Calculated properties

When n-type carriers in RbPt2S3 (R-3m, #166) is calculated with r²SCAN + SOC, the Seebeck coefficient at 900 K (doping 1e+18 per cm³) is -676 μV/K, the Seebeck coefficient at 900 K (doping 1e+19 per cm³) is -483 μV/K, the Seebeck coefficient at 900 K (doping 1e+20 per cm³) is -287 μV/K and the Seebeck coefficient at 900 K (doping 1e+21 per cm³) is -108 μV/K.

When FeNb2S6 (Cm) (Cm order with 56% unlike pairs) is calculated with HSE06+D3(BJ), the theoretical band gap is 0.00 eV.

When LaPd (Pnma, #62) is calculated with DFT (r2SCAN), the states at the Fermi level per eV per atom of its element (La 5d) is 0.85, the states at the Fermi level per eV per atom of its element (La 4f) is 0.076 and the states at the Fermi level per eV per atom of its element (Pd 4d) is 0.10.

When Sr2Pd3CuSi4 (P-4m2, #115) is calculated with DFT (r2SCAN), the mean Bader charge (Sr) is 1.38 e, the mean Bader charge (Pd) is -1.03 e, the mean Bader charge (Cu) is -0.22 e and the mean Bader charge (Si) is 0.14 e.

We ran PET-OMat-S (machine-learned potential) on CaLaGdCu6 (P6_3/mmc, #194) and found that its transverse speed of sound in a polycrystal is 1.687 km/s and its elastic Debye temperature is 209.2 K.

We ran r²SCAN+U on NaCeScCl6 (C2/c, #15) and found that its electron mass (along a) is 9.6 m_e.

When a neutral tungsten-on-niobium antisite defect in TaNb2W4Mo (Pmmm, #47) (supercell of 32 atoms) is calculated with HISS, the density of states within about 0.4 eV of the Fermi level is 0.408 states/eV per atom.

We ran DFT (r2SCAN) on the TiAl/GaSb(110) metal-semiconductor junction and found that its interface energy is 0.69 J/m².

When HfVSe4 (P-3m1, #164) (superlattice period 1 + 1) is calculated with r²SCAN+SOC, the density of states within about 0.4 eV of the Fermi level is 0.400 states/eV per atom, the largest spin moment on one atom is 1.459 μB and the largest orbital moment on one atom, in size is 0.033 μB.

We ran DFT (r2SCAN) on Rh4Zn2InGa (P4/mmm, #123) and found that its states at the Fermi level is 0.29 per eV per atom.

When PbFeP2O7 (P2_1/c, #14) (300 K) is calculated with r²SCAN+U, the median free path (heat carriers) is 13 nm, the median speed (heat carriers) is 1.9 km/s and the median lifetime (heat carriers) is 6.0 ps.

We ran r²SCAN+rVV10 with HSE06 band edges on the CaMg2N2(0001) [P-3m1]/InGaSb2(112) [P-4m2] [zincblende (110)] heterojunction and found that its valence offset (film less substrate) is -0.47 eV and its conduction offset (film less substrate) is 2.73 eV.